Computed values

Within DFT (r2SCAN), monoclinic Ta-Ni-Cu compound TaNi6Cu5 in P2/m is found to have a plasma frequency of 3.64 eV, a rms Fermi velocity of 3.76 ×10⁵ m/s, a resistivity times mean free path of 15.6 ×10⁻¹⁶ Ω m², a lowest plasma frequency of 2.91 eV, a highest plasma frequency of 4.73 eV and a resistivity times mean free path along best axis of 9.61 ×10⁻¹⁶ Ω m².
Within r2SCAN+SOC, CuSbS3 in R-3 (remark: The undoped crystal's own electrons and holes change the coefficient by 10 μV/K or more up to 10¹⁸ per cm³ at 300 K, up to 10¹⁹ at 600 K and up to 10²⁰ at 900 K, and the second set's often at heavier doping and lower temperature too. Those values, of which some even have their sign reversed, hang on the gap, and on giving electrons and holes the same relaxation time. r2SCAN usually makes a gap too narrow. HSE06 gives these bands a gap of 0.86 eV) is found to have a undoped conductivity over relaxation time (300 K) of 0.0096 ×10¹⁸ per Ω m s, a undoped conductivity over relaxation time (600 K) of 0.41 ×10¹⁸ per Ω m s and a undoped conductivity over relaxation time (900 K) of 1.9 ×10¹⁸ per Ω m s.
Within r2SCAN+rVV10, cubic aluminum selenide Al5Se8 in F-43m is found to have a density of 4.53 g/cm³, an energy above competing phases of 68 meV/atom, a cohesive energy of 3.99 eV/atom and a states at Fermi level of 0.59 per eV per atom.
La3Rh4As4 in Immm was studied in DFT (r2SCAN), where its mean Bader charge (La) equals 1.59 e, its mean Bader charge (Rh) equals -0.59 e and its mean Bader charge (As) equals -0.60 e.
tetragonal copper gallium aluminum selenide Cu2GaAlSe4 in I-4 was studied in DFT (r2SCAN), where its lowest optical phonon at the zone centre (negative if imaginary) equals 65.08 cm⁻¹.
non-crystalline La-Zr-O-N (cation ratio La:Zr = 60:40, N/(N+O) = 0.1) was studied in r2SCAN+rVV10 (remark: a learned potential made the glass), where its harmonic heat capacity (100 K) equals 0.173 J/(g K), its harmonic heat capacity (150 K) equals 0.251 J/(g K), its harmonic heat capacity (200 K) equals 0.305 J/(g K), its harmonic heat capacity (250 K) equals 0.342 J/(g K), its harmonic heat capacity (300 K) equals 0.368 J/(g K) and its harmonic heat capacity (400 K) equals 0.399 J/(g K).
A N atom occupying an O lattice site in tetragonal CuGaO3SSr2 in P4/nmm (4f (0.75, 0.25, 0.29), growth limit minimizing the defect's ΔH_f) was studied in r2SCAN with HSE06 band edges (remark: further charges may be stable), where its formation energy with Fermi level in mid gap equals 2.98 eV.
tetragonal manganese iron silicide Mn2FeSi in I4/mmm was studied in DFT (r2SCAN), where its nearest neighbours (Fe–Si) equals 2.37 Å, its nearest neighbours (Mn–Fe) equals 2.49 Å and its nearest neighbours (Mn–Mn) equals 2.53 Å.
The (110) surface of cubic Mg-Nb-Co compound MgNbCo2 in Fm-3m (6.3 Å thick film) was studied in PBEsol+DMFT, where its largest lasting moment of a d shell in the paramagnet equals 0.341 μB, its largest instantaneous moment of a d shell equals 1.806 μB and its mass enhancement of the quasiparticles equals 1.454.
Within HSE06+SOC, holes in monoclinic PSbSnZn in Cc is found to have a Seebeck coefficient at 300 K (doping 1e+18 per cm³) of 352 μV/K, a Seebeck coefficient at 300 K (doping 1e+19 per cm³) of 174 μV/K, a Seebeck coefficient at 300 K (doping 1e+20 per cm³) of 68 μV/K and a Seebeck coefficient at 300 K (doping 1e+21 per cm³) of 30 μV/K.
tetragonal Zr-V-W compound ZrVW in P4/nmm was studied in hybrid DFT (HSE06), where its volume equals 17.1 Å³ per atom.
trigonal Al2BaO9Sr2Zr in P-3m1 ((0001) in-plane biaxial strain of +1%) was studied in PET-OMat-S (machine-learned potential) (remark: without LO-TO splitting), where its highest zone-center phonon equals 732 cm⁻¹.
Within DFT (r2SCAN), Gd5Ru2O12 in C2/m is found to have a formation energy of -2.93 eV per atom.
orthorhombic barium palladium protactinium sulfide Ba2PdPaS5 in Cmc2_1 was studied in r2SCAN+rVV10, where its states at Fermi level with spin-orbit coupling equals 0.26 per eV per atom.
Within DFT (r2SCAN), tetragonal lanthanum rhodium copper antimonide La2Rh5Cu2Sb in P4/mbm is found to have a field gradient Vzz (La) of 6.12 ×10²¹ V/m², a field gradient's asymmetry (La) of 0.45, a quadrupole coupling size (La) of 30.5 MHz, a highest NQR line (La) of 6.40 MHz, a field gradient Vzz (Cu) of -6.60 ×10²¹ V/m² and a field gradient's asymmetry (Cu) of 0.42.
orthorhombic C2N2 in Pbca was studied in hybrid DFT (HSE06), where its calculated band gap equals 5.91 eV.
tetragonal AgAlSe2(103) covered by rhombohedral Ba3As2O8(01-15) was studied in r2SCAN+rVV10 with HSE06 band edges, where its valence offset (film less substrate) equals -3.03 eV and its conduction offset (film less substrate) equals 0.92 eV.
Within hybrid DFT (HSE06), orthorhombic C8H8HgN4S2 in Fdd2 is found to have a calculated least direct gap of 3.94 eV, a calculated band gap with spin-orbit coupling of 3.83 eV and a calculated least direct gap with spin-orbit coupling of 3.91 eV.
Within hybrid DFT (HSE06), monoclinic cesium rubidium plutonium bromide Cs3RbPu2Br9 in C2/m is found to have a calculated band gap of 0.00 eV.
Within r2SCAN+rVV10, the (001) surface of tetragonal copper indium gallium telluride Cu2InGaTe4 in I-42m (terminated by a half layer of Cu over 2 Te) is found to have an outer atoms move out from slab middle (Cu) of -1.25 Å.
Within hybrid DFT (HSE06), orthorhombic calcium magnesium manganese oxide CaMg5MnO8 in Immm is found to have a calculated band gap of 4.27 eV.
Within r2SCAN+rVV10, monoclinic Al5As3S3 in Cm is found to have a magnetic moment of 0.00 μB per atom.
Within r2SCAN+rVV10, a neutral O vacancy defect in tetragonal strontium bismuth oxide Sr6Bi3O2 in I4/mmm (O-rich) is found to have a unrelaxed formation energy of 5.57 eV.
Within r2SCAN+rVV10, cubic Ge(111) on a tetragonal AgAlSe2(110) substrate is found to have a work of separation of 1.04 J/m², a shortest distance across of 2.43 Å and an interface dipole of -0.08 eV.
Within DFT (r2SCAN), orthorhombic GeNSc4Si in Cmcm is found to have a states at the Fermi level per eV per atom of its element (Sc 3d) of 1.07, a states at the Fermi level per eV per atom of its element (Ge 4s) of 0.008, a states at the Fermi level per eV per atom of its element (Ge 4p) of 0.12, a states at the Fermi level per eV per atom of its element (Si 3p) of 0.13 and a states at the Fermi level per eV per atom of its element (N 2p) of 0.053.
Within DFT (LDA), tetragonal Sc-Mn-Pd compound ScMnPd6 in P4/mmm is found to have an orbital moment of the most magnetic element of 0.010 μB, a Poisson's ratio (Hill average) of 0.329, a longitudinal speed of sound in a polycrystal of 5.241 km/s, a transverse speed of sound in a polycrystal of 2.648 km/s and an elastic Debye temperature of 363.9 K.
Ca2VO3 in P-3m1 (at 300 K) was studied in r2SCAN+U, where its frequency below which heat is carried (50%) equals 133 cm-1 and its frequency below which heat is carried (90%) equals 263 cm-1.
Within DFT (r2SCAN), the (2-1-16) surface of akimotoite (MgSiO3) in R-3 is found to have a surface energy of 1.34 J/m².
Within DFT (r2SCAN), orthorhombic CsH5N2 in Pnma (remark: elastically unstable) is found to have a density of 2.84 g/cm³.
Within hybrid DFT (HSE06), cubic tantalum niobium cobalt germanide Ta3NbCo4Ge4 in P-43m is found to have a lattice constant a of 5.644 Å, a density of 10.73 g/cm³, a mean distance to the nearest neighbour of 2.443 Å, a shortest distance from Ta to its first shell of neighbours of 2.444 Å and a longest distance from Ta to its first shell of neighbours of 2.444 Å.
A neutral O vacancy in BaInTeO6 in P312 (27-atom cell, from the pure elements) was studied in DFT (r2SCAN), where its formation energy equals -0.99 eV.
tetragonal hafnium nickel antimonide Hf3Ni4Sb4 in I-42m was studied in DFT (r2SCAN), where its electron effective mass equals 0.78 electron masses.